## C2H8Cl3MnN (P2_1/c)
r2SCAN+rVV10 results
conventional cell volume: 700.2 Å³
number of formula units Z: 4

## Bi2CuO6Ru (R3)
HSEsol results
remark: not the ground state; doubtful
unit-cell volume (hexagonal axes): 387.2 Å³
number of atoms in the cell: 30

## B4TiY (Pbam)
DFT (r2SCAN) results
volume of the unit cell: 254.4 Å³
number of atoms in the cell: 24

## CuGe2Sb2 (Pm)
r2SCAN+rVV10 results
conventional cell volume: 1888 Å³
number of formula units Z: 16

## Sc2InAlN4 (Pm)
GAM results
cell volume: 111.9 Å³
number of formula units Z: 1

## AuIr2Zr (P4/mmm)
DFT (r2SCAN) results
unit-cell volume: 64.86 Å³
number of atoms in the cell: 4

## Ti3HfIn2 (P4/mmm)
DFT (r2SCAN) results
volume of the unit cell: 116.4 Å³
number of formula units Z: 1

## At2CsF (P4/mmm)
r2SCAN+rVV10 results
unit-cell volume (Z = 1): 157.4 Å³

## CaCrF6 (R-3)
r2SCAN+U results
cell volume (hexagonal axes, Z = 3): 343.0 Å³

## Hf3VO8 (P-4m2)
SevenNet-0 (machine-learned potential) results
cell volume: 130.2 Å³
number of atoms in the cell: 12

## 4H-S2Sn
DFT (LDA) results
unit cell volume (Z = 2): 131.0 Å³
volume per atom: 21.84 Å³

## PbSeSn4Te4 (R3m)
DFT (r2SCAN) results
volume of the conventional unit cell (hexagonal axes): 966.3 Å³
number of formula units Z: 3

## NiSiSr (P4/nmm)
BEEF-vdW results
unit cell volume (6 atoms): 142.0 Å³

## CuLiMg2Rb2Te4 (C222)
r2SCAN+rVV10 results
unit cell volume (20 atoms): 608.0 Å³

## GaVO4 (P2/c)
WC results
cell volume: 116.8 Å³
number of atoms in the cell: 12

## AlCu3Ni (R3m)
DFT (PBE) results
cell volume V (hexagonal axes): 186.0 Å³
number of formula units Z: 3
volume per atom: 12.40 Å³

## AsBO3Sr3 (P6_3/mmc)
DFT (r2SCAN) results
conventional cell volume: 314.1 Å³
number of formula units Z: 2

## CdCu2S4Si (Pc)
DFT (PBEsol) results
cell volume V (16 atoms): 299.1 Å³

## Bi2InPSe3 (P3m1)
rev-vdW-DF2 results
cell volume V (7 atoms): 199.7 Å³

## CaZr4N5 (I4/m)
DFT (r2SCAN) results
conventional cell volume (20 atoms): 247.0 Å³

## Cl6GeK2Sr (R3)
MACE-MPA-0 (machine-learned potential) results
volume of the unit cell (hexagonal axes, Z = 3): 955.5 Å³

## PdAl (Cmcm)
DFT (PBEsol) results
remark: doubtful: the cell isn't fully relaxed
conventional cell volume (Z = 4): 117.7 Å³

## beta-HfMo2O8 (C2/c)
DFT (PBEsol) results
cell volume: 563.4 Å³
number of atoms in the cell: 44

## AgCl6Cs2Sb (P4mm)
r2SCAN+rVV10 results
unit cell volume (10 atoms): 301.3 Å³
volume per atom: 30.13 Å³

## NiZnSb (F-43m)
DFT (r2SCAN) results
unit cell volume: 203.5 Å³
number of atoms in the cell: 12
volume per atom: 16.96 Å³

## CrNiP2 (Pmc2_1)
DFT (r2SCAN) results
volume of the conventional unit cell: 98.32 Å³
number of formula units Z: 2

## cubic SrZrO3 (Pm-3m)
DFT (LDA) results
cell volume: 69.06 Å³
number of atoms in the cell: 5

## AlAs3Ga2In3Sb3 (P31m)
LAK results
cell volume: 364.2 Å³
number of formula units Z: 1

## As3Ga2PSiZn (Cm)
HISS results
volume of the conventional unit cell: 339.4 Å³
number of atoms in the cell: 16

## AgAl3Ti4 (Pmmm)
DFT (LDA) results
unit-cell volume: 123.1 Å³
number of formula units Z: 1
volume per atom: 15.39 Å³

## Ir6MnW (P-6m2)
DFT (r2SCAN) results
remark: not the ground state
cell volume (8 atoms): 113.8 Å³

## Bi4O13SeTi4 (I-4)
r2SCAN+rVV10 results
cell volume V (Z = 2): 623.5 Å³